{"compound": "CaLaMgTaO6", "space_group": "Pc", "method": "r2SCAN meta-GGA", "ΔH_f [eV/atom]": -3.40}
{"compound": "rhombohedral Cs2NaV3F12", "space_group": "R-3", "method": "r2SCAN+U", "ΔH_f [eV/atom]": -3.22}
{"compound": "Zr3Li3Cu2", "space_group": "P-62m", "method": "DFT (PBEsol)", "ΔH_f [eV/atom]": 0.13}
{"compound": "Sb3As5Te6", "space_group": "Pm", "method": "DFT (PBEsol)", "remark": "doubtful: it relaxed to a cell whose proportions differ from the given one's by over 8%", "ΔH_f [eV/atom]": -0.02}
{"compound": "tetragonal CdSn4S5", "space_group": "I4/mmm", "method": "DFT (PBEsol)", "ΔH_f [eV/atom]": -0.46}
{"compound": "triclinic Cs15Bi(PO4)4Se4", "space_group": "P1", "method": "r2SCAN meta-GGA", "ΔH_f [eV/atom]": -2.03}
{"compound": "cubic Tb4CuAl12", "space_group": "Im-3m", "method": "r2SCAN meta-GGA", "ΔH_f [eV/atom]": -0.46}
{"compound": "tetragonal BaCuP", "space_group": "I41md", "method": "r2SCAN meta-GGA", "ΔH_f [eV/atom]": -0.83}
{"compound": "orthorhombic Nb4Ir3Rh", "space_group": "Pmmm", "method": "rev-vdW-DF2", "remark": "doubtful: it includes the strain energy of another functional's geometry", "ΔH_f [eV/atom]": -0.48}
{"compound": "NaAgOsCl6", "space_group": "P-31c", "method": "r2SCAN meta-GGA", "ΔH_f [eV/atom]": -0.94}
{"compound": "triclinic Hf3S5", "space_group": "P-1", "method": "r2SCAN+rVV10", "ΔH_f [eV/atom]": -1.80}
{"compound": "triclinic C2H8AgN2O4Re", "space_group": "P-1", "method": "r2SCAN+rVV10", "ΔH_f [eV/atom]": -0.65}
{"compound": "TaTi4WRu6", "space_group": "Imm2", "method": "r2SCAN+rVV10+SOC", "remark": "doubtful: it includes the strain energy of another functional's geometry", "ΔH_f [eV/atom]": -0.57}
{"compound": "tetragonal ordered Cd0.4Zn0.6Te", "space_group": "I-4m2", "method": "DFT (PBEsol)", "ΔH_f [eV/atom]": -0.38}
{"compound": "Fe4CoSe8", "space_group": "C2/m", "method": "HSE06 hybrid DFT", "remark": "doubtful: it includes the strain energy of another functional's geometry", "ΔH_f [eV/atom]": -0.29}
{"compound": "triclinic C13H9BCl3N", "space_group": "P-1", "method": "r2SCAN+rVV10", "ΔH_f [eV/atom]": -0.18}